## KAuS (Pnma)
HSE12 results
calculated E$_{gap}$: 3.33 eV

## LuMnPO (Pmc2$_1$, #26)
r2SCAN results
E_above_hull: 299 meV/atom
cohesion energy: 5.29 eV/atom
crystal density: 6.59 g/cm3